Formula, Symmetry, Theory, Result
LiC2HO4·H2O, P1, r2SCAN, energy above hull (E_hull) 54 meV atom⁻¹; atomisation energy per atom 4.76 eV atom⁻¹; volumetric mass density 1.88 g/cm³
Ba2PdHfO6, Fm-3m, r2SCAN, energy above hull (E_hull) 25 meV atom⁻¹; atomisation energy per atom 5.79 eV atom⁻¹; volumetric mass density 7.99 g/cm³; formation enthalpy with spin-orbit coupling -2.635 eV atom⁻¹